First-principles data

CuMn5(PO4)6 in P1; r2SCAN+U; minimum P–O interatomic distance 1.50 Å; minimum Mn–O interatomic distance 1.84 Å; minimum Cu–O interatomic distance 1.92 Å
tetragonal FeRhPt$_2$ in P4/mmm; r2SCAN; Fe-3d N(E$_F$) per eV per Fe atom 0.56; Rh-4d N(E$_F$) per eV per Rh atom 1.04; Pt-5d N(E$_F$) per eV per Pt atom 0.38
rhombohedral Na$_2$AmIO$_6$ in R-3; r2SCAN; electron DOS effective mass 4.1 m0; conduction-band effective DOS at room temperature 2.1e+20 cm⁻³; gap to the next-higher conduction band in the same spin channel 1.34 eV; energy of the opposite-spin conduction band minimum above the CBM 1.02 eV; effective mass (holes) 4.5 m0; DOS effective mass m*$_{DOS}$ (holes) 7.4 m0
tetragonal BaLa$_2$Sc$_2$O$_7$ in P4$_2$/mnm, K-on-Ba substitution; r2SCAN with HSE06 band edges; spectral width of the emission at room temperature (e⁻ capture, initial q = 0) 0.66 eV
rhombohedral Cd$_5$S$_2$Se$_2$Te in R3m; r2SCAN50; computed lowest direct bandgap 3.001 eV
2H-MoS$_2$ in P6$_3$/mmc, defect pair of a W-on-Mo substitution and a F-on-S substitution; HSE06; magnetic moment (q = +1) 0 Bohr magnetons; magnetic moment (q = 0) 1 Bohr magnetons; magnetic moment (q = -1) 0 Bohr magnetons
orthorhombic Li$_2$Tl$_2$GeTe$_4$ in Fmm2; r2SCAN+rVV10; hull distance 21 meV/atom; cohesion energy 2.98 eV per atom; mass per unit volume 6.39 g/cm^3; formation energy with SOC -0.504 eV per atom
rhombohedral Y$_3$VCo$_8$ in R3m; r2SCAN+SOC; orbital moment of V for c-axis magnetisation -0.039 Bohr magnetons; orbital moment μ$_L$ of V for spins parallel to the a axis -0.020 Bohr magnetons
orthorhombic RhOF in Pmmn; r2SCAN+rVV10; hull distance 65 meV/atom; cohesion energy 4.46 eV per atom; mass per unit volume 6.71 g/cm^3
Ba2CmRuO6 in Fm-3m; HSE06; computed E$_g$ 1.49 eV
monoclinic Sr$_2$Ca$_3$Ga$_4$ in P2$_1$/c; r2SCAN; elastic stiffness constant C$_{44}$ 27.3 GPa; elastic stiffness constant C$_{55}$ 23.9 GPa; elastic stiffness constant C$_{66}$ 23.5 GPa; elastic stiffness constant C$_{15}$ -6.9 GPa; elastic stiffness constant C$_{25}$ -1.9 GPa; elastic stiffness constant C$_{35}$ -2.5 GPa
Tm3InS6 in Pnnm; r2SCAN; thulium 5d occupation number per atom 1.8; indium 5s occupation number per atom 0.9; indium 5s band centre (filled states only, valence band top at zero) -6.41 eV; indium 5p occupation number per atom 1.6; sulfur 3p occupation number per atom 4.7; sulfur 3p band centre (filled states only, valence band top at zero) -2.46 eV
monoclinic Y$_2$(CN$_2$)$_3$ in C2/m; r2SCAN; valence band edge slope dE_v/dT at room temperature with fixed lattice parameters 0.48 meV/K; fixed-lattice zero-point renormalisation of the valence band edge 246 meV; VBM renormalization at room temperature without thermal expansion 332 meV
Ir2PtNi in I-4m2, +1.5% biaxial strain in the (001) plane; PET-OMat-S (machine-learned potential); strain energy per atom 7.512 meV/atom; average in-plane stress (tensile positive) 5.660 GPa
orthorhombic Ag$_3$AsS$_4$ in Pmn2$_1$, vacancy on the Ag sublattice, 4b site (0.23, 0.31, 0.46); r2SCAN with HSE06 band edges; (0/1-) level relative to the valence band maximum 0.12 eV; (0/1-) level's depth below the conduction band minimum 1.44 eV
orthorhombic Cu$_2$Zn$_3$Al in Fddd; r2SCAN (remark: metallic, and in good metals electrons carry most of the heat); ratio of bulk modulus to shear modulus 3.24; longitudinal sound velocity 4.74 km/s; shear wave velocity 2.22 km/s; average acoustic velocity 2.49 km/s; Debye temp. 315 K; minimum lattice contribution to the thermal conductivity 0.92 W/(m·K)